Simulation summary

1. RhF3 (Pnma): DFT-r2SCAN shear modulus 33.8 GPa, Young's modulus 86.7 GPa, Poisson ratio 0.28, density 5.49 g/cm³, hydrostatic bulk modulus 65.3 GPa, universal anisotropy index 6.0
2. NiZrBN (P4/nmm): DFT-r2SCAN colour CIELAB (L*) 73, colour CIELAB (a*) 2, colour CIELAB (b*) 8, colour CIELAB (C*) 8
3. RaZnCO3F2 (P6_3/m): DFT-r2SCAN energy above hull 0.0 meV/atom, cohesive energy 5.15 eV/atom, density 6.13 g/cm³, formation energy with spin-orbit coupling -2.548 eV/atom
4. W5Si3(101) grown on Ta2N(10-10): r2SCAN+rVV10 work of separation 5.15 J/m², shortest distance across 2.10 Å, contact potential 0.126 eV
5. 1T-Nb2CS2: DFT-r2SCAN superconducting gap 1.4 meV, gap spread 38 %, London penetration depth 71 nm, coherence length 46 nm, Sommerfeld coefficient with phonon enhancement 6.5 mJ/(K² mol of formula units), states of both spins at Fermi level 0.29 per eV per atom
6. TaAg3S4 (P-43m), Cl incorporated on the S sublattice: DFT-HSE06 (remark: further charges may be stable) transition level above valence band (+1/-1) 1.64 eV, transition level below conduction band (+1/-1) 1.14 eV
7. Au2Pd7Ta3 (I4/mmm): DFT-r2SCAN resistivity times mean free path along worst axis 44.2 ×10⁻¹⁶ Ω m²
8. GeP7 (P2_1/c): DFT-r2SCAN bulk modulus 31 GPa
9. RuSbTe (P2_1): DFT-HSE06 theoretical least direct gap 1.46 eV, theoretical band gap with spin-orbit coupling 1.36 eV, theoretical least direct gap with spin-orbit coupling 1.44 eV [measured: RuSbTe (P21/c): band gap = 0.5 eV, band gap = 0.5 eV (thermal gap, from data above 500 K, resistivity vs temperature)]
10. CoSc3Ge2 (Pnma): DFT-r2SCAN mean Bader basin volume (Sc) 12.1 Å³, mean Bader basin volume (Co) 17.9 Å³, mean Bader basin volume (Ge) 28.0 Å³
11. Pb5In7 (Pmm2), +2.25% equibiaxial strain in (001), other strain components zero: DFT-PBEsol theoretical band gap 0.0 eV
12. BaTlPS4 (P2_1/m): r2SCAN+rVV10 elastic constant (C44) 11.9 GPa, elastic constant (C55) 14.5 GPa, elastic constant (C66) 8.3 GPa, elastic constant (C15) -8.9 GPa, elastic constant (C25) 0.4 GPa, elastic constant (C35) -0.3 GPa
13. MoSTe/MoSe2 bilayer: r2SCAN+rVV10 with HSE06 band edges (remark: this method failed a lab check: barrier for holes) hole barrier from the lower sheet into the upper -0.788 eV
14. Sn2CoZr2 (C2/m): DFT-r2SCAN log moment slope with log volume 2.24, hydrostatic bulk modulus 113 GPa
15. Ga3AgCu4Y2 (P-4m2): DFT-r2SCAN resistivity times mean free path along worst axis 22.3 ×10⁻¹⁶ Ω m²
16. CuNiCa (Cm): DFT-r2SCAN nearest neighbours (Ni–Cu) 2.38 Å, nearest neighbours (Ca–Ni) 2.89 Å, nearest neighbours (Ca–Cu) 2.93 Å
17. θ-Al2O3, S incorporated on the O sublattice, Wyckoff 4i, at 0.16 0 0.61 in direct coordinates: r2SCAN with HSE06 band edges (remark: further charges may be stable) zero phonon line (electron capture at charge +1) 5.21 eV, relaxation energy (electron capture at charge +1) 1.20 eV, mean phonon energy (electron capture at charge +1) 73 meV, lower bound on the Huang Rhys factor (electron capture at charge +1) 16.4, emission peak if radiative (electron capture at charge +1) 4.00 eV
18. InAl4As5 (P21): MPB, on r2SCAN+rVV10 with the gap of HSE06 shortest wavelength at which a waveguide's dispersion is anomalous 698 nm
19. C14H10N2O9Re2 (P-1): r2SCAN+rVV10 energy above hull 272 meV/atom, cohesive energy 5.39 eV/atom, density 2.72 g/cm³, formation energy with spin-orbit coupling -0.454 eV/atom
20. MgPt3(SO4)6 (R3), at 300 K: DFT-r2SCAN median speed (heat carriers) 2.6 km/s
21. Gd3SbO7 (Cmcm): DFT-r2SCAN density 7.77 g/cm³, energy above competing phases -62 meV/atom, cohesive energy 6.29 eV/atom
22. Ru3La2Ge5 (Ibam): r2SCAN with spin–orbit coupling (remark: The undoped crystal's own electrons and holes change the coefficient by 10 μV/K or more up to 10²¹ per cm³ at 300 K, up to 10²¹ at 600 K and up to 10²¹ at 900 K, and the second set's often at heavier doping and lower temperature too. Those values hang on the overlap, and on giving electrons and holes the same relaxation time. HSE06 gives these bands no gap) undoped conductivity over relaxation time (c, 300 K) 67 ×10¹⁸ per Ω m s, undoped conductivity over relaxation time (c, 600 K) 77 ×10¹⁸ per Ω m s, undoped conductivity over relaxation time (c, 900 K) 83 ×10¹⁸ per Ω m s
23. Mn6(PO4)4·H2O (Cc): r2SCAN+U energy above hull 0.0 meV/atom, density 3.63 g/cm³
24. Fe2P-type Pd2Ge, 300 K: DFT-r2SCAN cubic forces at classical thermal displacements percent of harmonic 23, four phonon percent of heat carrying phonons scattering 18, tunnelling percent of conductivity 27
25. TlAc2CaN (P4/mmm): r2SCAN+rVV10 interband ε2 (3 eV) 12, interband ε2 (5 eV) 5.4
26. SnPtTe (Pca2_1), electron transport: HSE06 with spin–orbit coupling Seebeck coefficient at 900 K (doping 1e+18 per cm³) 64 μV/K, Seebeck coefficient at 900 K (doping 1e+19 per cm³) 23 μV/K, Seebeck coefficient at 900 K (doping 1e+20 per cm³) -161 μV/K, Seebeck coefficient at 900 K (doping 1e+21 per cm³) -90 μV/K
27. B2 GaRh: DFT-r2SCAN states at the Fermi level per eV per atom of its element (Rh 4d) 0.37, states at the Fermi level per eV per atom of its element (Ga 4s) 0.055, states at the Fermi level per eV per atom of its element (Ga 4p) 0.14
28. ZnCaSr2N (P4/mmm): r2SCAN+rVV10 unscreened plasma energy of free electrons 2.34 eV, least unscreened plasma energy over polarisations 1.57 eV, lowest plasmon 9.47 eV, sunlight absorbed by an opaque piece 62 %, daylight through a 10 nm film 56 %, width of hyperbolic range 0.17 eV
29. SiP2Se6 (R3): r2SCAN+rVV10 field gradient Vzz (Si) -0.19 ×10²¹ V/m², field gradient's asymmetry (Si) 0.00
30. Ca6AlN5 (P63/mcm): r2SCAN with spin–orbit coupling (remark: The undoped crystal's own electrons and holes change the coefficient by 10 μV/K or more up to 10¹⁹ per cm³ at 900 K, and the second set's often at heavier doping and lower temperature too. Those values, of which some even have their sign reversed, hang on the gap, and on giving electrons and holes the same relaxation time. r2SCAN usually makes a gap too narrow) undoped conductivity over relaxation time (600 K) 0.0010 ×10¹⁸ per Ω m s, undoped conductivity over relaxation time (900 K) 0.040 ×10¹⁸ per Ω m s
31. SbTlF6 (R-3): PET-MAD-S 1.6 (machine-learned potential) formation energy -2.5 eV per atom
32. Ba3As2O8(0001) with a Ba3V2O8(0001) overlayer: r2SCAN+rVV10 with HSE06 band edges valence offset (film less substrate) 0.226 eV, conduction offset (film less substrate) -0.702 eV